Computed values

r²SCAN run on Al1 La2 O6 Sc1 (P-6m2) finished: wavenumber of the lowest-lying optical phonon at the Brillouin zone centre (negative if imaginary) = -83.06 cm^-1, average electronic part of the relative permittivity = 3.554, long-wavelength refractive index n∞ averaged over polarisation directions = 1.885
Stillinger-Weber (force field) run on Cd4 Hg1 Se5 (R3m), P = 2 GPa finished: wavenumber of the lowest-lying optical phonon at the Brillouin zone centre (negative if imaginary) = 35.47 cm^-1
MACE-MPA-0 (machine-learned potential) run on As1 Ge4 P3 (I4mm) finished: wavenumber of the lowest-lying optical phonon at the Brillouin zone centre (negative if imaginary) = 79.88 cm^-1
GGA-PBEsol run on Al1 Ga1 P2 (R-3m) finished: wavenumber of the lowest-lying optical phonon at the Brillouin zone centre (negative if imaginary) = 57.26 cm^-1
PET-MAD-S 1.6 (machine-learned potential) run on Zr3TaCN3 (Amm2) finished: wavenumber of the lowest-lying optical phonon at the Brillouin zone centre (negative if imaginary) = 104.5 cm^-1
GFN1-xTB (tight binding) run on wurtzite gallium nitride (P63mc) finished: wavenumber of the lowest-lying optical phonon at the Brillouin zone centre (negative if imaginary) = 97.19 cm^-1
r²SCAN run on As3 Cd1 O6 Tl1 (R3) finished: wavenumber of the lowest-lying optical phonon at the Brillouin zone centre (negative if imaginary) = 39.86 cm^-1